Calculated properties

compound	space group	theory	highest polar longitudinal optical phonon frequency [1/cm]
chalcopyrite Ga0.5Al0.5N	-	r²SCAN	844
CdGe2O5	P-1	r²SCAN	846
orthorhombic KCdF3	Pnma	r²SCAN	461
Sr2CoMoO6	C2/m	r²SCAN+U and HSE06	764